Compound	Symmetry	Method	Remark	Total magnetic moment [μB per formula unit]
Ga₂NiO₄	P4₁22, No. 91	DFT (r2SCAN)	the magnetic order is undecided	2.00